Ziman's formula (on r²SCAN's electron-phonon coupling, with PBEsol's spin-orbit correction) run on PdPtCd₂ (P4/mmm, No. 123), spin-orbit: if heavy finished: temperature coefficient of the phonon-limited resistivity at 300 K (r2SCAN, with any spin-orbit correction) = 0.345 % per K
Ziman's formula (on r²SCAN's electron-phonon coupling, with PBEsol's spin-orbit correction) run on Mg₃Ta₄ReAu₄ (P4/mmm, No. 123), spin-orbit: if heavy finished: temperature coefficient of the phonon-limited resistivity at 300 K (r2SCAN, with any spin-orbit correction) = 0.344 % per K
Ziman's formula (on r²SCAN's electron-phonon coupling, with PBEsol's spin-orbit correction) run on ScHfN₂ (I4₁/amd, No. 141), spin-orbit: if heavy finished: temperature coefficient of the phonon-limited resistivity at 300 K (r2SCAN, with any spin-orbit correction) = 0.476 % per K